At the r2SCAN with independent particles and G0W0's gap, where absorption reaches 1 per μm level, AlCs3O3 (P21/c) (gap: G0W0, wavelength: 589, thickness: 500) (remark: 0.51 eV above the gap) shows a photon energy at α = 1 × 10⁴ cm⁻¹ of 5.40 eV.
According to r2SCAN+rVV10 with independent particles and HSE06's gap, where absorption reaches 1 per μm, K2NiC2 (P-3m1) has a photon energy at α = 1 × 10⁴ cm⁻¹ of 1.14 eV.